Computed values

[rVV10] monoclinic CoBa2I6 (space group C2/m, monoclinic): modulus of rigidity (Hill average) = 9.96 GPa, VRH-averaged elastic modulus E = 26.02 GPa, maximum spin magnetic moment on a single atom = 2.392 μB, polycrystalline Poisson's ratio ν (Hill average) = 0.306